Calculated properties

When trigonal PtCu2P2 (#164) is calculated with r2SCAN+rVV10, the magnetic moment per formula unit is 0.00 μB.
We ran rMS-RPBEl on rhombohedral ZnCuHf2O6 (#146) (remark: another spin order may be lower) and found that its magnetic moment per formula unit is 1.0 μB.